Ba7SrAu3 (space group P3m1) by r²SCAN+rVV10 -> cohesive energy 3.05 eV/atom, ρ 4.88 g/cm^3, formation enthalpy with spin-orbit coupling -0.416 eV/atom
K2NaVI6 (space group R-3) by r²SCAN+U+rVV10 shifted to the HSE06 gap -> computed E_onset − E_g 0.07 eV, photon energy hν at the 10 per micron onset of direct absorption 3.20 eV, optical absorption coefficient for vertical transitions at a wavelength of 589 nm 6.8 per μm, limiting efficiency of a 0.5-micrometre-thick solar cell based on the direct absorption spectrum 24.6 %
FrScF4 (space group Cmcm) by r2SCAN meta-GGA -> electric field gradient (EFG) V_zz at francium nuclei -17.6 ×10²¹ V/m², η of the EFG at Fr 0.81, electric field gradient (EFG) V_zz at scandium nuclei -4.83 ×10²¹ V/m², η of the EFG at Sc 0.07, abs(C_Q) for Sc 25.7 MHz, highest pure quadrupole resonance frequency of scandium 5.50 MHz
indium bismuthide (InBi) (space group P4/nmm), P atom occupying a Bi lattice site, 1 out of 16 by GGA-PBEsol -> unit-cell parameter a 4.865 angstrom, unit cell dimension c 4.881 angstrom, ⟨d⟩ from the doped site to its 4 NNs 2.729 angstrom, change in average atomic volume -1.308 %
SnGeVO6 (space group P42nm) by r²SCAN+U -> bulk modulus B_0 240 GPa
Ca2InRuO6 (space group C2/m) by r2SCAN meta-GGA -> O 2p orbital occupancy per atom 5.0, band center ε_2p − E_VBM of occupied O states -2.75 eV
GdCoB4 (space group Pbam) by r2SCAN meta-GGA -> Gd 5d orbital occupancy per atom 2.1, normalized first moment of the occupied Gd 5d projected density of states about E_F -4.31 eV, Gd 4f orbital occupancy per atom 7.1, normalized first moment of the occupied Gd 4f projected density of states about E_F -4.29 eV, Co 3d orbital occupancy per atom 7.7, normalized first moment of the occupied Co 3d projected density of states about E_F -2.44 eV
Cu2HgGeS2Te2 (space group Fmm2), (010) in-plane biaxial strain of -1.6% by GGA-PBEsol -> mean atomic volume 23.1 Å³/atom
chromium sulfide bromide (CrSBr) (space group Pmmn), at T = 300 K by r²SCAN+rVV10 -> median v_g of heat-carrying phonons along the κ_max direction 2.5 km s⁻¹, τ_median of heat carriers along the axis of largest κ 14 ps
L10-ordered MnGa(201) surface by r2SCAN meta-GGA -> E_surf 1.39 J/m^2
Ti4Fe5Al (space group P4/mmm) by r2SCAN meta-GGA -> Ti–Fe nearest-neighbor distance 2.48 angstrom, Fe–Al nearest-neighbor distance 2.52 angstrom
MgPb3S2Se2 (space group R-3m), (10-10) surface, 5.9 Å film by AM05 (remark: doubtful: it includes the strain energy of another functional's geometry) -> E_surf 0.47 J/m^2